Simulation summary

Crystal; Symmetry; Method; Result
PbB2S3F2; P31m; DFT (LDA); cell volume V (8 atoms) 125.0 Å³
Al2B3P4As; R3m; MACE-MPA-0 (machine-learned potential); cell volume V (hexagonal axes, Z = 3) 462.5 Å³
rock salt LuTe; -; DFT-PBEsol; cell volume V (8 atoms) 210.9 Å³
LuOCl; P4/nmm; DFT-r2SCAN; "cell volume V (6 atoms) 98.10 Å³; volume per atom 16.35 Å³"
ThCs2Cl4Br2; C2/m; SCAN+rVV10; "cell volume V 619.0 Å³; number of formula units Z 2"
V6CN2; P-31m; SevenNet-0 (machine-learned potential); "cell volume V 96.41 Å³; number of formula units Z 1"
K2Nb3SbO11; P-1; DFT-r2SCAN; "cell volume V 212.3 Å³; number of formula units Z 1"
RuNbB; Cmcm; DFT-r2SCAN; "cell volume V 148.1 Å³; number of atoms in the cell 12"